- 4H-SiC (P63mc), B on Si's site next to F on C's site: r2SCAN meta-GGA lowest obtained energy ΔE_min at 3.61 Å defect spacing and charge +2, measured from the closest-pair configuration 1.83 eV
- wurtzite aluminum nitride (P6_3mc, No. 186), defect pair of an Y substitutional on Al and a C substitutional on N: r2SCAN meta-GGA lowest obtained energy ΔE_min at 3.08 Å defect spacing and charge -1, measured from the closest-pair configuration -0.79 eV, lowest obtained energy ΔE_min at 3.64 Å defect spacing and charge -1, measured from the closest-pair configuration -0.37 eV, lowest obtained energy ΔE_min at 4.37 Å defect spacing and charge -1, measured from the closest-pair configuration -0.12 eV
- ferroelectric orthorhombic hafnium dioxide, defect pair of a La substitutional on Hf and a F substitutional on O: r2SCAN meta-GGA lowest obtained energy ΔE_min at 4.8 Å defect spacing and charge 0, measured from the closest-pair configuration 0.14 eV, lowest obtained energy ΔE_min at 4.94 Å defect spacing and charge 0, measured from the closest-pair configuration 0.21 eV
- cubic gallium(III) arsenide, defect pair of a Se substitutional on As and a C substitutional on As: r2SCAN meta-GGA lowest obtained energy ΔE_min at 5.67 Å defect spacing and charge 0, measured from the closest-pair configuration 0.08 eV
- 2H-tungsten diselenide, defect pair of a Se vacancy defect and a Ta substitutional on W: r2SCAN meta-GGA lowest obtained energy ΔE_min at 4.14 Å defect spacing and charge -1, measured from the closest-pair configuration 0.02 eV, lowest obtained energy ΔE_min at 4.81 Å defect spacing and charge -1, measured from the closest-pair configuration 0.08 eV, lowest obtained energy ΔE_min at 5.28 Å defect spacing and charge -1, measured from the closest-pair configuration 0.05 eV
- MgO (Fm-3m), Al on Mg's site next to Sc on Mg's site: r2SCAN meta-GGA lowest obtained energy ΔE_min at 4.21 Å defect spacing and charge +2, measured from the closest-pair configuration -0.09 eV
- alpha-aluminium oxide (R-3c, No. 167), defect pair of an O vacancy defect and a Si substitutional on Al: r2SCAN meta-GGA (remark: Si_Al–v_O can rearrange into a lower defect) lowest obtained energy ΔE_min at 3.22 Å defect spacing and charge +3, measured from the closest-pair configuration -0.05 eV, lowest obtained energy ΔE_min at 3.43 Å defect spacing and charge +3, measured from the closest-pair configuration -0.05 eV, lowest obtained energy ΔE_min at 3.56 Å defect spacing and charge +3, measured from the closest-pair configuration -0.09 eV, lowest obtained energy ΔE_min at 3.86 Å defect spacing and charge +3, measured from the closest-pair configuration 0.01 eV, lowest obtained energy ΔE_min at 4.16 Å defect spacing and charge +3, measured from the closest-pair configuration -0.02 eV, lowest obtained energy ΔE_min at 4.33 Å defect spacing and charge +3, measured from the closest-pair configuration -0.07 eV
- wurtzite gallium(III) nitride (P6_3mc, No. 186), defect pair of a Li substitutional on Ga and a Li substitutional on Ga: r2SCAN meta-GGA (remark: Li_Ga–Li_Ga(-4) may not be converged) lowest obtained energy ΔE_min at 4.5 Å defect spacing and charge -4, measured from the closest-pair configuration -0.78 eV